First-principles data

Task: estimate the DFT (r2SCAN) result for BaMgPF (P4/nmm) (at 600 K).
Answer: frequency at 50% cumulative lattice thermal conductivity 56 cm⁻¹ and frequency at 90% cumulative lattice thermal conductivity 218 cm⁻¹